Sr2NH (P-3m1)
functional: MACE-MPA-0 (machine-learned potential)
volume of the conventional unit cell (4 atoms): 82.33 Å³

BaPbTi2O6 (Pmm2)
functional: DFT-PBEsol
conventional cell volume: 126.6 Å³
number of atoms in the cell: 10

Ca$_6$PtSn$_3$ (Immm)
functional: DFT-r2SCAN
unit cell volume (40 atoms): 1187 Å³

K2AgIrCl6 (P-3m1)
functional: r2SCAN+rVV10
volume of the unit cell (10 atoms): 265.7 Å³
volume per atom: 26.57 Å³

Al2O2(CO3) (Pca21)
functional: r2SCAN+rVV10
unit cell volume (Z = 4): 327.7 Å³

Sr3Ga2O6 (R3c)
functional: HSEsol
cell volume V (hexagonal axes): 3081 Å³
number of atoms in the cell: 198

Li2MnGeO4 (Pmn21)
functional: r2SCAN+U
volume of the conventional unit cell: 178.1 Å³
number of atoms in the cell: 16
volume per atom: 11.13 Å³

InBiS$_2$ (P3m1)
functional: DFT-PBEsol
volume of the unit cell (4 atoms): 143.0 Å³

monoclinic InSe (C2/m)
functional: PBE+D3(BJ)
unit cell volume: 205.9 Å³
number of atoms in the cell: 8

ZrSiC$_2$ (P3m1)
functional: PET-OMAD-S (machine-learned potential)
volume of the conventional unit cell: 105.6 Å³
number of atoms in the cell: 8

ZnSnN$_2$ (P$\bar{6}$m2)
functional: DFT (LDA)
volume of the conventional unit cell (4 atoms): 56.70 Å³

MgMnSe$_2$ (I4$_1$/amd)
functional: DFT-PBE
unit cell volume (32 atoms): 655.0 Å³

Ga15RuN16 (Cm)
functional: DFT-r2SCAN
unit cell volume (Z = 2): 734.7 Å³

Nb3TaMo4 (P4/mmm)
functional: MACE-MPA-0 (machine-learned potential)
volume of the conventional unit cell (8 atoms): 135.3 Å³

BiAsO$_4$ (Pbcn)
functional: DFT-HSE06
unit cell volume (Z = 4): 314.9 Å³

SrPt3P (P4mm)
functional: DFT (LDA)
volume of the conventional unit cell: 88.22 Å³
number of formula units Z: 1
volume per atom: 17.64 Å³